First-principles data

According to optB86b-vdW, rhombohedral Bi4Po3 (space group R-3m, rhombohedral) has a magnetic moment of 0.00 μ_B/atom.

At the r2SCAN, of the electrons alone, at long wavelengths level, monoclinic Ge2SiO6 (space group C2, monoclinic) shows a refractive index of 1.653 and a n_max − n_min of 0.028.

At the r²SCAN level, monoclinic Tl2CoBa2O6 (space group Cm, monoclinic) shows a maximum local spin moment of 2.510 μB.

According to r²SCAN, ScZrAs (space group I4/mmm) has a crystallographic density D_x of 5.88 g/cm^3, a decomposition energy (negative if stable) of 51 meV atom⁻¹, a cohesive energy of 5.25 eV/atom and a density of states at the Fermi energy of 0.77 per eV per atom.

At the r2SCAN+rVV10 level, tetragonal Zn3KSb2As (space group P4/nmm, tetragonal) shows a ΔH_f of -0.25 eV/atom.

According to LDA, tetragonal ordered Cd0.5Zn0.5S (space group P-4m2, tetragonal) has a hole effective mass (harmonic mean over directions) of 0.293 m_e.

According to r2SCAN+rVV10, tetragonal ordered SrSe0.5S0.5 (space group I41/amd, tetragonal) has a crystallographic density D_x of 4.12 g/cm^3, a decomposition energy (negative if stable) of 9 meV atom⁻¹ and a cohesive energy of 4.85 eV/atom.

According to DD-r2SCANH with spin-orbit coupling, TiNb3O6 (space group R-3) has a difference between the lowest direct and fundamental band gaps (E_dir − E_g) in DD-r2SCANH of 0.16 eV.